DFT results

r²SCAN+rVV10 run on ordered Ca₃Sb₀.₅As₁.₅ (space group Cmc2₁) finished: shortest Ca–As bond length = 2.87 Å, shortest Ca–Sb bond length = 2.96 Å